## tungsten phosphide WP4 (space group C2/c)
r2SCAN results
P–P nearest-neighbor distance: 2.20 Å
first-neighbor distance r(W–P): 2.39 Å

## Hf-Ni-Sn compound Hf2Ni9Sn (space group P4/mmm)
r2SCAN results
first-neighbor distance r(Hf–Ni): 2.60 Å
Ni–Ni nearest-neighbor distance: 2.60 Å
first-neighbor distance r(Ni–Sn): 2.61 Å

## Y-Ir-Zn compound Y3IrZn3 (space group C2/m)
r2SCAN results
first-neighbor distance r(Ir–Zn): 2.54 Å
Zn–Zn nearest-neighbor distance: 2.64 Å
first-neighbor distance r(Y–Ir): 2.85 Å
first-neighbor distance r(Y–Zn): 3.00 Å

## Li3Mg5SnAs3 (space group R3m)
r2SCAN results
first-neighbor distance r(Li–As): 2.61 Å
first-neighbor distance r(Mg–As): 2.68 Å
first-neighbor distance r(Mg–Sn): 2.77 Å

## cesium thallium tin selenide CsTlSnSe2 (space group C2/m)
r²SCAN+rVV10 results
first-neighbor distance r(Sn–Se): 2.62 Å
first-neighbor distance r(Tl–Se): 2.97 Å
first-neighbor distance r(Cs–Se): 3.57 Å

## Sr4PBr5 (space group C2/m)
r²SCAN+rVV10 results
first-neighbor distance r(Sr–P): 3.01 Å
first-neighbor distance r(Sr–Br): 3.02 Å

## ordered VSe1.5S0.5 (space group Pm)
r²SCAN+rVV10 results
first-neighbor distance r(V–S): 2.31 Å
first-neighbor distance r(V–Se): 2.45 Å

## BaAgIn2 (space group R-3m)
r2SCAN results
first-neighbor distance r(Ag–In): 2.86 Å
first-neighbor distance r(Ba–In): 3.63 Å

## lanthanum yttrium selenide La2YSe3 (space group Fddd)
r²SCAN+rVV10 results
first-neighbor distance r(Y–Se): 2.88 Å
first-neighbor distance r(La–Se): 2.99 Å

## Zr-Bi compound Zr5Bi (space group P-62m)
r2SCAN results
Zr–Zr nearest-neighbor distance: 3.09 Å
first-neighbor distance r(Zr–Bi): 3.16 Å

## sodium scandium tin chloride NaScSnCl6 (space group P-31c)
r²SCAN+rVV10 results
first-neighbor distance r(Sc–Cl): 2.49 Å
first-neighbor distance r(Na–Cl): 2.73 Å
first-neighbor distance r(Sn–Cl): 2.84 Å

## calcium gold aluminum silicide Ca2Au4AlSi3 (space group P-4m2)
r2SCAN results
first-neighbor distance r(Au–Si): 2.44 Å
first-neighbor distance r(Au–Al): 2.56 Å
first-neighbor distance r(Ca–Si): 3.20 Å